| Formula | Space group | Functional | Electronic density of states at the Fermi level N(EF) [per eV per atom] |
|---|---|---|---|
| Ni₂SnBi | Pmmn | r2SCAN meta-GGA | 0.56 |
| BaLaMg₁₇ | R3m | r2SCAN meta-GGA | 0.48 |
| InCrTe₂ | P3̄m1 | r2SCAN+rVV10 | 0.32 |
| Pd₄CuAg | P4/mmm | r2SCAN meta-GGA | 0.89 |
| La4Ir2Br | R-3m | r2SCAN+rVV10 | 0.59 |
| Ti₅Ir₄Ga | P4/mmm | r2SCAN meta-GGA | 0.97 |
| Ag₂Ga₃ | C2/c | r2SCAN meta-GGA | 0.30 |
| TaP₃ | Imm2 | r2SCAN meta-GGA | 0.091 |
| Ca₂Ir₃Ga₉ | C2/c | r2SCAN meta-GGA | 0.33 |
| La₃Rh₂Ag₂Ge₄ | Immm | r2SCAN meta-GGA | 0.59 |
| Fr₃Co₂Br₈ | R3̄m | r2SCAN+U+rVV10 | 0.66 |
| Zr₄Ir₂N | Fd3̄m | r2SCAN meta-GGA | 0.74 |
| La₂HfPt₄Ge₃ | P4̄m2 | r2SCAN meta-GGA | 0.65 |
| Y6Ga2Al | P-62m | r2SCAN meta-GGA | 0.57 |
| Nb2RuAu | P4/mmm | r2SCAN meta-GGA | 0.91 |
| MgPd₄Ga₂Al | R3̄m | r2SCAN meta-GGA | 0.30 |
| Ti4RhCu | Cmmm | r2SCAN meta-GGA | 0.46 |
| Mg₅PdIn₆ | Immm | r2SCAN meta-GGA | 0.37 |
| ZrCo₂SiC | Cmcm | r2SCAN meta-GGA | 0.29 |
| Sc₆Ag₅Zn | Immm | r2SCAN meta-GGA | 0.66 |
| PbCuOsO₅ | C2/c | r2SCAN+U | 0.060 |
| ScMgIr | I4mm | r2SCAN meta-GGA | 0.067 |
| AuZnSb2 | Cm | r2SCAN meta-GGA | 0.36 |
| CaCuSb | P6̄m2 | r2SCAN meta-GGA | 0.15 |